Calculated properties

R3m InGaZnO$_4$ (11$\bar{2}$0) covered by Fd$\bar{3}$m TiW (111) [bcc (111)]
functional: r²SCAN+rVV10
shortest film–substrate distance: 1.87 Å
interface dipole barrier: -0.78 eV

Fm-3m Ag(110) on I4122 CdAs2(100), fit 3
functional: r²SCAN+rVV10
shortest film–substrate distance: 2.53 Å
interface dipole barrier: 0.509 eV

P6$_3$/mmc MoSe$_2$ (0001) covered by P6/mmm AlB$_2$ (0001)
functional: r²SCAN+rVV10
shortest film–substrate distance: 3.36 Å
interface dipole barrier: 0.78 eV

I$\bar{4}$2m Cu$_2$HgGeS$_4$ (001) covered by I4/mmm TiAl$_3$ (001)
functional: r²SCAN+rVV10
shortest film–substrate distance: 2.46 Å
interface dipole barrier: -0.662 eV

P4$_2$/mnm ZnSb$_2$O$_6$ (100) covered by Fd$\bar{3}$m TiW (100) [bcc (100)]
functional: r²SCAN+rVV10
shortest film–substrate distance: 1.83 Å
interface dipole barrier: -2.52 eV

Pna2$_1$ ZnGeN$_2$ (120) covered by P6/mmm NbAu$_2$ (10$\bar{1}$1)
functional: r²SCAN+rVV10
shortest film–substrate distance: 1.95 Å
interface dipole barrier: 0.10 eV

I$\bar{4}$2d CaGeN$_2$ (001) covered by Amm2 BaTiO$_3$ (100)
functional: r²SCAN+rVV10
shortest film–substrate distance: 1.82 Å

R$\bar{3}$m CaGa$_2$As$_2$ (11$\bar{2}$0) covered by P6$_3$/mmc V$_2$AlC (10$\bar{1}$0)
functional: r²SCAN+rVV10
shortest film–substrate distance: 2.41 Å
interface dipole barrier: 0.545 eV

Cmce LaOS (110) covered by Im$\bar{3}$m Nb (110)
functional: r²SCAN+rVV10
shortest film–substrate distance: 2.03 Å
interface dipole barrier: 2.35 eV

P6$_3$/mmc WS$_2$ (0001) covered by R$\bar{3}$m As (0001)
functional: r²SCAN+rVV10
shortest film–substrate distance: 3.54 Å
interface dipole barrier: -0.06 eV

R$\bar{3}$m TlErS$_2$ (0001) covered by Fm$\bar{3}$m Co$_2$MnGe (111)
functional: r²SCAN+rVV10
shortest film–substrate distance: 2.42 Å
interface dipole barrier: 1.21 eV

P4$_1$2$_1$2 SiO$_2$ (100) covered by C2/m SrBi$_2$O$_4$ (100)
functional: r²SCAN+rVV10
shortest film–substrate distance: 1.60 Å

P63/mmc RhTe(10-10) on Pm-3m KMgF3(110)
functional: r²SCAN+rVV10
shortest film–substrate distance: 3.23 Å
interface dipole barrier: -0.51 eV

P6$_3$/mmc Na$_3$P (0001) covered by Cmce Ga (001)
functional: r²SCAN+rVV10
shortest film–substrate distance: 2.36 Å
interface dipole barrier: 2.14 eV

Cmce P (010) covered by Fm$\bar{3}$m TiN (100)
functional: r²SCAN+rVV10
shortest film–substrate distance: 2.76 Å
interface dipole barrier: -1.56 eV

Fm$\bar{3}$m Li$_2$S (110) covered by Pm$\bar{3}$m FeCo (110)
functional: r²SCAN+rVV10
shortest film–substrate distance: 2.52 Å
interface dipole barrier: 2.08 eV

P4/mmm MnPd(001) on Pa-3 RuS2(100)
functional: r²SCAN+rVV10
shortest film–substrate distance: 2.33 Å
interface dipole barrier: -0.03 eV

Pnma BiF$_3$ (100) covered by R$\bar{3}$m SrSn$_2$As$_2$ (0001)
functional: r²SCAN+rVV10
shortest film–substrate distance: 2.94 Å
interface dipole barrier: -0.87 eV

P6$_3$/mmc Ti$_3$Al (0001) covered by R3m NiS (10$\bar{1}$1), lattice match 2
functional: r²SCAN+rVV10
shortest film–substrate distance: 2.31 Å

R$\bar{3}$m Sb$_2$Te$_3$ (0001) covered by Pm$\bar{3}$m PdCu$_3$ (100)
functional: r²SCAN+rVV10
shortest film–substrate distance: 2.49 Å
interface dipole barrier: 0.58 eV

I$\bar{4}$2d CuAlSe$_2$ (110) covered by Pm$\bar{3}$m AuZn (110)
functional: r²SCAN+rVV10
shortest film–substrate distance: 2.41 Å
interface dipole barrier: -0.11 eV

P42/mnm RuO2(100) on I-42d ZnGeP2(110)
functional: r²SCAN+rVV10
shortest film–substrate distance: 1.60 Å
interface dipole barrier: 1.01 eV

F$\bar{4}$3m CuBr (100) covered by I$\bar{4}$2d ZnSiAs$_2$ (100), lattice match 2
functional: r²SCAN+rVV10
shortest cross-interface distance d$_{min}$: 2.28 Å

Fd$\bar{3}$m Si (100) covered by Fm$\bar{3}$m NiO (100)
functional: r²SCAN+rVV10
shortest film–substrate distance: 1.73 Å
interface dipole barrier: -1.11 eV

P$\bar{4}$m2 AlGaAs$_2$ (100) [zincblende (110)] covered by P4/mmm BaNb$_4$O$_6$ (001)
functional: r²SCAN+rVV10
shortest film–substrate distance: 2.75 Å
interface dipole barrier: -1.91 eV

Pmmn TaNi$_3$ (100) covered by Fd$\bar{3}$m LaNi$_2$ (111)
functional: r²SCAN+rVV10
shortest film–substrate distance: 2.51 Å

I4/mmm Bi$_2$O$_2$Te (103) covered by Pm$\bar{3}$m SmRh (110)
functional: r²SCAN+rVV10
shortest film–substrate distance: 2.08 Å
interface dipole barrier: -0.879 eV

Fm-3m VN(100) on Cmcm Sr3Sn2O7(100)
functional: r²SCAN+rVV10
shortest film–substrate distance: 2.30 Å
interface dipole barrier: 2.20 eV

I$\bar{4}$ ZnAl$_2$Se$_4$ (100) covered by I$\bar{4}$2d SiO$_2$ (001)
functional: r²SCAN+rVV10
shortest film–substrate distance: 1.72 Å

Cmc2$_1$ SrBi$_2$Ta$_2$O$_9$ (100) covered by I4/mmm MoSi$_2$ (110)
functional: r²SCAN+rVV10
shortest film–substrate distance: 1.71 Å
interface dipole barrier: -0.14 eV

Pm-3m Cu3Au(111) on R-3 In6WO12(0001)
functional: r²SCAN+rVV10
shortest film–substrate distance: 1.93 Å
interface dipole barrier: 0.20 eV

Pnnm NiSb2(010) on Cmcm Sr3Sn2O7(001)
functional: r²SCAN+rVV10
shortest film–substrate distance: 2.02 Å
interface dipole barrier: 0.77 eV